Simulation summary

Compound & Symmetry & Method & Remark & Result \\
\hline
LiRhIn & P6_3/mmc, #194 & r2SCAN meta-GGA & - & magnetic moment 0.00 μB per formula unit \\
Ni4N & Pm-3m & HSEsol & - & total magnetic moment 2.43 μB per formula unit \\
MnP-type molybdenum monoarsenide & Pnma, #62 & r2SCAN meta-GGA & - & magnetic moment 0.00 μB per formula unit \\
Ba4GeTe2 & I-42d & r2SCAN+rVV10 & - & total spin moment per formula unit 0.00 μB \\
SrNbWO6 & P2_12_12_1, #19 & r2SCAN meta-GGA & the magnetic order is undecided & net magnetisation per formula unit 0.00 μ_B \\
La3Pd4Ge4 & Immm, #71 & r2SCAN meta-GGA & - & net moment per formula unit 0.00 μB \\
VGaO3 & P6_3/mmc, #194 & PBEsol+SOC & - & total magnetic moment 2.0 μB/formula unit \\
YIn3N4 & I-42m, #121 & HSE06+D3 & - & total spin moment per formula unit 0.00 μB \\